At the r2SCAN+rVV10 level, zirconium silicate (110) on a ruthenium dioxide (100) substrate (remark: an idealized interface; this method failed its lab check) shows a relaxed-ion interfacial 1/C of 0.5 m²/F and a static EOT adder with relaxed ions of 0.2 Å.
According to r2SCAN+rVV10, Zr₃GeO₈ (001) on a nickel monosilicide (001) substrate (remark: an idealized interface; this method failed its lab check) has a relaxed-ion interfacial 1/C of -2.0 m²/F and a static EOT adder with relaxed ions of -0.7 Å.